{"formula": "NaBr (100)/BaHI (001) heterojunction", "xc": "r2SCAN+rVV10 with HSE06 band edges", "valence band offset of NaBr with respect to BaHI [eV]": -1.03, "conduction band offset of NaBr with respect to BaHI [eV]": 0.814}
{"formula": "hexagonal BN (0001)/YAlO3 (110) heterojunction", "xc": "r2SCAN+rVV10 with HSE06 band edges", "valence band offset of BN with respect to YAlO3 [eV]": 0.33, "conduction band offset of BN with respect to YAlO3 [eV]": -1.51}
{"formula": "Cu3TaSe4 (110)/CdZnTe2 (100) [zincblende (110)] heterojunction", "xc": "r2SCAN+rVV10 with HSE06 band edges", "valence band offset of Cu3TaSe4 with respect to CdZnTe2 [eV]": -0.32, "conduction band offset of Cu3TaSe4 with respect to CdZnTe2 [eV]": 0.54}
{"formula": "PbTe (100)/BaSe3 (001) heterojunction", "xc": "r2SCAN+rVV10 with HSE06 band edges", "valence band offset of PbTe with respect to BaSe3 [eV]": 1.37}
{"formula": "Ca2Si (100)/MgO (100) heterojunction", "xc": "r2SCAN+rVV10 with HSE06 band edges", "valence band offset of Ca2Si with respect to MgO [eV]": 4.31, "conduction band offset of Ca2Si with respect to MgO [eV]": -1.71}
{"formula": "P21/c Ba2TiO4(001) on P-3m1 Sm2O2S(01-11)", "xc": "r2SCAN+rVV10 with HSE06 band edges", "remark": "4f levels left out", "valence band offset of Ba2TiO4 with respect to Sm2O2S [eV]": -1.03, "conduction band offset of Ba2TiO4 with respect to Sm2O2S [eV]": 0.801}
{"formula": "R-3m AgScO2(11-20) on Fm-3m ZrO2(111), fit 2", "xc": "r2SCAN+rVV10 with HSE06 band edges", "valence band offset of AgScO2 with respect to ZrO2 [eV]": 1.50, "conduction band offset of AgScO2 with respect to ZrO2 [eV]": 0.0245}
{"formula": "R-3m NaTmS2(10-14) on Ia-3 La2O3(110)", "xc": "r2SCAN+rVV10 with HSE06 band edges", "remark": "4f levels left out", "valence band offset of NaTmS2 with respect to La2O3 [eV]": 1.55, "conduction band offset of NaTmS2 with respect to La2O3 [eV]": -0.189}